Computed values

Task: estimate the DFT-r2SCAN result for Y2NiCu(011) in Amm2 (terminated by Y over Ni and, on the other side, terminated by Y over Cu).
Answer: mean surface excess energy per unit area 1.38 J/m^2 and mean direction-averaged surface stress (tensile positive) 1.7 N/m

Q: What does DFT-r2SCAN give for GdRu2Al10(111) in Cmcm (terminated by 2 Al over 2 Al and GdAl and, on the other side, terminated by 2 Al over Al)?
A: The mean surface excess energy per unit area is 1.73 J/m^2 and the mean direction-averaged surface stress (tensile positive) is 1.3 N/m.

Task: estimate the DFT-r2SCAN result for Ta3Ru5B2(110) in P4/mbm (terminated by half a plane of Ru over B and, on the other side, terminated by half a plane of Ru over Ta2Ru2B2).
Answer: mean surface excess energy per unit area 3.10 J/m^2 and mean direction-averaged surface stress (tensile positive) 2.3 N/m

Task: estimate the DFT-r2SCAN result for the (110) surface of Fe14CoGe in Cmmm (ending in Fe3Ge over 4 Fe and, on the other side, ending in 4 Fe over Fe3Co).
Answer: mean surface excess energy per unit area 2.40 J/m^2 and mean direction-averaged surface stress (tensile positive) 2.3 N/m

Q: What does DFT-r2SCAN give for ZnGa2SiAs4(110) in I-42m (terminated by Ga2As2 over ZnSiAs2 and, on the other side, terminated by ZnSiAs2 over Ga2As2)?
A: The mean surface excess energy per unit area is 0.75 J/m^2, the offset of the empty surface band minimum below the bulk CBM is 0.73 eV and the mean direction-averaged surface stress (tensile positive) is 0.7 N/m.